1. tetragonal ordered Ag₃Ga₀.₂₅Al₀.₇₅ [P4/mmm]: DFT (r2SCAN) reflectance at 450 nm 68 %, reflectance at 550 nm 78 %, reflectance at 633 nm 81 %, reflectance at 650 nm 81 %
2. trigonal CdP₂ [P3̄m1]: hybrid DFT (HSE06) electronic density of states near the Fermi level (within about 0.2 eV) 0.128 states/eV per atom
3. rhombohedral BiMg₂Pd₄Sn [R3̄m]: DFT (r2SCAN) Drude plasma energy ħΩ_p 5.90 eV, rms electron group velocity at EF 8.53 ×10⁵ m/s, product of electrical resistivity ρ and carrier mean free path λ 12.2 ×10⁻¹⁶ Ω m², minimum plasma energy ħω_p 5.89 eV, max. plasma freq. 5.90 eV, ρλ product along the best axis 12.1 ×10⁻¹⁶ Ω m²
4. tetragonal GeScV [P4/nmm]: DFT (r2SCAN) reflectance at 450 nm 56 %, reflectance at 550 nm 52 %, reflectance at 633 nm 51 %, reflectance at 650 nm 50 %
5. TaRh [Pmma], (100) surface, 20.4 Å film: r2SCAN+rVV10 (remark: doubtful: it includes the strain energy of another functional's geometry) E_surf 2.67 J m-2
6. orthorhombic LaNi₂Y [Amm2]: DFT (r2SCAN) avg. Bader vol. (La) 23.4 Å^3, avg. Bader vol. (Y) 17.3 Å^3, avg. Bader vol. (Ni) 22.1 Å^3
7. Im-3m Cr(100) on Fm-3m NiO(100): r2SCAN+rVV10 shortest interfacial contact distance 1.96 Å, potential step due to the interface dipole 0.80 eV
8. tetragonal CoIr₂Ta [P4/mmm]: DFT (r2SCAN) incompressibility 279 GPa
9. 1T-S₂V [P3̄m1], +1.2% [112̄0] uniaxial strain: r2SCAN-L electronic density of states near the Fermi level (within about 0.2 eV) 0.401 states/eV per atom, Fermi-surface average of vF 1.626 10⁵ m/s, spin polarisation in the vicinity of the Fermi level 53.73 %, maximum spin magnetic moment on a single atom 1.050 μ_B
10. NbMoTe4 [Pm]: r2SCAN+rVV10 number of 4d electrons per niobium atom in filled states 4.3, occupied Nb 4d band center relative to the Fermi level -2.26 eV, number of 4d electrons per molybdenum atom in filled states 5.4, occupied Mo 4d band center relative to the Fermi level -2.25 eV, number of 5s electrons per tellurium atom in filled states 1.8, occupied Te 5s band center relative to the Fermi level -11.24 eV
11. orthorhombic Ba₂BiGe₂ [Cmmm]: r2SCAN+rVV10 magnitude of CQ(Ge) 50.5 MHz, highest-frequency Ge NQR line 8.42 MHz, Bi-site Vzz 111 ×10²¹ V/m², EFG asymmetry parameter η at the Bi site 0.14, magnitude of CQ(Bi) 1133 MHz, highest-frequency Bi NQR line 189 MHz
12. rhombohedral LaMg₂Ni₉ [R3̄m], (0001) surface plane, top layer a half-occupied layer of Ni, then Mg: DFT (r2SCAN) work function 3.53 eV
13. tetragonal Ga₂MgS₄ [P4̄2m]: DFT (r2SCAN) electron effective mass 0.25 m_0
14. tetragonal NiRhScSi₃ [I4/mmm]: DFT (r2SCAN) density 5.42 g/cc, energy above the lowest-energy combination of other phases 11 meV/atom, E_coh 5.48 eV per atom, DOS at the Fermi level 0.34 per eV per atom
15. rhombohedral AuNO₃ [R3c], lattice fixed to that of AgNO₃: DFT (PBEsol) average nearest-neighbor distance ⟨dNN⟩ 1.489 Å, mean bond length between the Au site and its 6 nearest neighbours 2.465 Å
16. lead bromapatite (BrO₁₂P₃Pb₅): DFT (r2SCAN) (remark: has imaginary modes) most negative phonon frequency -46 1/cm, ω_max 1089 1/cm
17. orthorhombic As₂O₅, Si_As center, site 4a: 0.12 0.03 0.28: r2SCAN with HSE06 band edges (remark: further charges may be stable) ZPL of the conduction-band-to-defect transition (initial charge state 0) 2.49 eV, Franck–Condon shift for electron capture at charge 0 1.23 eV, average phonon energy for electron capture in charge state 0 73 meV, lower limit on the Huang–Rhys factor for electron capture by a center of charge 0 16.9, classical barrier for nonradiative electron capture in the 0 charge state 0.32 eV, emission maximum assuming radiative electron capture by a center of charge 0 1.26 eV
18. monoclinic AlLiRa₂S₄ [P2₁/m]: r2SCAN+rVV10 E_hull 0.0 meV/atom, E_coh 4.57 eV per atom, density 4.91 g/cc, SOC-corrected formation energy -1.941 eV per atom
19. hexagonal Ca₂Sb₃Sr₃ [P6₃/mcm]: r2SCAN+rVV10 incompressibility 37 GPa
20. triclinic C₂₂H₁₆Cl₂CuN₈O₈ [P1̄]: hybrid DFT (HSE06) calculated Eg 3.20 eV
21. tetragonal AgNbO₄Rb₂ [I4̄2m]: DFT (PBEsol) formation energy -1.79 eV per atom
22. monoclinic FeO₃Sb [P2₁/c]: r2SCAN+U net spin moment 0.00 μ_B/atom
23. Zn₀.₆₂₅Mg₀.₃₇₅S₀.₉₃₇₅Te₀.₀₆₂₅/Al₀.₀₆₂₅Ga₀.₉₃₇₅As, strained to GaAs (110): HSE06 + SOC Ev(Zn₀.₆₂₅Mg₀.₃₇₅S₀.₉₃₇₅Te₀.₀₆₂₅) - Ev(Al₀.₀₆₂₅Ga₀.₉₃₇₅As) -1.39 eV, calculated Eg(Zn₀.₆₂₅Mg₀.₃₇₅S₀.₉₃₇₅Te₀.₀₆₂₅) 2.84 eV, calculated Eg(Al₀.₀₆₂₅Ga₀.₉₃₇₅As) 1.38 eV
24. enargite-type Cu₃S₄Sb, holes in the valence band: r2SCAN + SOC (remark: The undoped crystal's own electrons and holes change the coefficient by 10 μV/K or more up to 10²⁰ per cm³ at 300 K, up to 10²⁰ at 600 K and up to 10²¹ at 900 K, and the second set's often at heavier doping and lower temperature too. Those values, of which some even have their sign reversed, hang on the gap, and on giving electrons and holes the same relaxation time. r2SCAN usually makes a gap too narrow. HSE06 gives these bands a gap of 0.49 eV) (PF/τ)_max (300 K) 8.9 ×10¹⁰ W/(m K² s), (PF/τ)_max (600 K) 25 ×10¹⁰ W/(m K² s), (PF/τ)_max (900 K) 34 ×10¹⁰ W/(m K² s)
25. M'-type O₄TaTb: DFT (r2SCAN) self-trapped electron level depth 1.33 eV, stabilization energy due to electron self-trapping 0.48 eV
26. Ba5BeTa24O66 [P1]: DFT (r2SCAN) density 7.91 g/cc, energy above the lowest-energy combination of other phases 27 meV/atom, E_coh 7.24 eV per atom
27. tetragonal Ca₂GaRu₂Si [P4mm]: DFT (PBEsol) electronic density of states near the Fermi level (within about 0.4 eV) 0.617 states/eV per atom, maximum zone-centre vibrational frequency of the computational cell 377.0 1/cm
28. monoclinic O₇Pb₂SnZr [C2]: mTASK electron effective mass 1.13 m_0
29. tetragonal ordered BeTe₀.₆Se₀.₄ [I4̄m2], Te_Se center, under the most favorable growth conditions for the defect: r2SCAN with HSE06 band edges defect formation energy at the valence band maximum (q = 0) -0.05 eV
30. monoclinic Al₂Si₄Sr₃ [C2/m]: DFT (r2SCAN) nearest-neighbour Al–Si distance 2.47 Å, smallest silicon–silicon separation d_min 2.51 Å, nearest-neighbour Sr–Si distance 3.07 Å
31. monoclinic CaGa₄O₇ [C2/c], W_Ca center, substitution level 1/4: DFT (r2SCAN) (remark: doubtful: the moment doesn't fit the electron count, so bands are partly filled on this k-mesh) total magnetization of the cell 3.037 μ_B, maximum spin magnetic moment on a single atom 1.617 μ_B
32. orthorhombic K₃Po₂Se₂Ta [Fmm2], Hf_Ta center, substitution level 1/4: DFT (r2SCAN) energy of substitution -0.45 eV